r2SCAN gives Ga2PtHf in Cmcm, #63 a shear modulus of 63.1 GPa, a Young's modulus of 167 GPa, a Poisson ratio of 0.33, a density of 12.9 g/cm³, a hydrostatic bulk modulus of 160 GPa and a universal anisotropy index of 0.64.

r2SCAN predicts that ordered Hf0.5Zr0.5Si in Pmc21, #26 has a mean Bader charge (Hf) of 1.36 e, a mean Bader charge (Zr) of 1.35 e and a mean Bader charge (Si) of -1.35 e.

HSE06 gives SrSc2(SeO3)4 in P-1 a calculated least direct gap of 5.63 eV and a calculated band gap with spin-orbit coupling of 5.63 eV.

r2SCAN gives GaCu3Hf2 in Fmmm, #69 a volume of 15.5 Å³ per atom.

PBEsol predicts that AuCuGa2O4 in P-6m2 (at 16 GPa) (remark: without LO-TO splitting) has a highest zone-center phonon frequency of 803 cm⁻¹.

MS2 predicts that RuBiK2O6 in Fm-3m, #225 has a density of states within about 0.2 eV of the Fermi level of 0.522 states/eV per atom, a spin polarisation near the Fermi level of 85.24 % and a largest spin moment on one atom of 0.727 μB.

r2SCAN+rVV10 gives Ti3Te2 in I4/mmm, #139 a mean interband ε2 from 800 to 2500 nm of 19.

MACE-MPA-0+D3(BJ) (machine-learned potential) gives C5H3Cl2HgI2As in C2/c, #15 a bulk modulus of 11 GPa.

When Cu0.75Ni0.25 (alloy, Fm-3m) is measured, the resistivity is 30.6 μΩ cm (polycrystal, 293 K, annealed, nominal composition). r2SCAN gives Cu3Ni in C2/m, #12 a resistivity at 300 K of 2.8 μΩ cm.

r2SCAN+rVV10 with HSE06 band edges predicts that a V_O center in C4H7ClN2Na2O4S in Imma, #74 (8h site at (0, 0.08, 0.65), in equilibrium with the host's decomposition products) has a formation energy with Fermi level at valence band top (charge 0) of 1.24 eV.

EAM (force field) predicts that D022 Pd3Ta (under biaxial strain of +1.5% in the (001) plane) has a lowest optical phonon at the zone centre (negative if imaginary) of 97.46 cm⁻¹.

r2SCAN gives CrMo5 in Cmmm, #65 a mean Bader charge (Mo) of -0.05 e and a mean Bader charge (Cr) of 0.27 e.